Calculated properties

compound, space group, functional, result
NiTeSe5, "P1, #1", r²SCAN+rVV10, cell volume (Z = 10) 1751 Å³
PbMg5S3Se3, "Cm, #8", DFT (LDA), cell volume 610.1 Å³; number of formula units Z 2